Simulation summary

triclinic Ru2SO6 (P-1) / r2SCAN+rVV10 / net magnetization 0.01 μ_B/atom
tetragonal GdSnS (P4/nmm) / optB86b-vdW+U / net magnetization 2.37 μ_B/atom
NiB (Cmcm) / DFT-r2SCAN / net magnetization 0.00 μ_B/atom
NaVSi2O6 (C2/c) / DFT-HSE06 (remark: in its own antiferromagnetic order) / net magnetization 0.00 μ_B/atom
orthorhombic Sr3In (Immm) / DFT-r2SCAN / net magnetization 0.33 μ_B/atom
cubic CrMnIrAl (F-43m) / DFT-r2SCAN / net magnetization 0.25 μ_B/atom
orthorhombic Mn5Fe5Si6 (Amm2) / DFT-r2SCAN / net magnetization 1.52 μ_B/atom
ilmenite-type LiNbO3 (R-3) / r2SCANh / net magnetization 0.00 μ_B/atom
cubic UNi5 (F-43m) / DFT-r2SCAN / net magnetization 0.02 μ_B/atom
trigonal Ba3Bi2RuO9 (P-3c1) / DFT-r2SCAN / net magnetization 0.00 μ_B/atom
tetragonal Eu2Zn7Al (P-4m2) / DFT-r2SCAN / net magnetization 1.40 μ_B/atom
monoclinic MnRh2Pt3 (C2/c) / DFT-r2SCAN / net magnetization 0.00 μ_B/atom
monoclinic FePdTe4 (P2/m) / DFT-PBEsol / net magnetization 0.10 μ_B/atom
tetragonal Ti5VCrBi (P4/mmm) / DFT-r2SCAN / net magnetization 0.25 μ_B/atom
rhombohedral PdNiF6 (R-3), [0001]–[11-20] shear strain: +1.5% / r2SCAN+rVV10 / net magnetization 0.25 μ_B/atom; vs experimental value: unstrained PdNiF6 (LiSbF6 type, R-3): saturation moment per atom 0.177 μB (4.2 K, magnetization vs 1/H)
orthorhombic Cr4Ni (Fmmm) / DFT-r2SCAN / net magnetization 0.00 μ_B/atom
TcMn3Po4 (Pban) / r2SCAN+rVV10 / net magnetization 0.00 μ_B/atom
Hf5Fe4Ir (P4/mmm) / DFT-r2SCAN / net magnetization 0.00 μ_B/atom
cubic Rb3CrH6 (Fm-3m), (110) face, 9.3 Å thick film / DFT-HSE06 / net magnetization 0.30 μ_B/atom
tetragonal K5CdF8 (I-4) / DFT-r2SCAN / net magnetization 0.07 μ_B/atom
CsPdI2Br6 (C2) / r2SCAN+rVV10 / net magnetization 0.00 μ_B/atom
tetragonal Ba3Ni2O6 (I4/mmm), (100)-plane biaxial strain: -1.6% / DFT-r2SCAN / net magnetization 0.18 μ_B/atom
tetragonal Bi2InO6 (P42/mnm) / r2SCAN+rVV10 / net magnetization 0.00 μ_B/atom
triclinic Li4Ti3V3Sb2O16 (P1) / r2SCAN+U / net magnetization 0.00 μ_B/atom
monoclinic Fr4CuSb2Cl12 (C2/m) / r2SCAN+rVV10 / net magnetization 0.01 μ_B/atom
CrB-type YCo / DFT-r2SCAN / net magnetization 0.00 μ_B/atom; vs experimental value: YCo (amorphous): saturation moment per atom 0.3 μB (film, 4.2 K)
tetragonal SrMnInP (P4/nmm) / DFT-PBEsol / net magnetization 0.24 μ_B/atom
cubic MnRh2Ga (Fm-3m), [001] axis strained uniaxially by +1.5% / r2SCAN+rVV10 / net magnetization 1.08 μ_B/atom
Mn2FeAl (Imm2) / DFT-r2SCAN / net magnetization 0.00 μ_B/atom
wurtz-stannite Cu2FeSiS4, 90° spiral spin structure / PBEsol+U / net magnetization 0.00 μ_B/atom
orthorhombic SnS2 (Fdd2) / DFT-r2SCAN / net magnetization 0.00 μ_B/atom
rhombohedral Ba3V(BO3)3 (R-3) / r2SCAN+U / net magnetization 0.12 μ_B/atom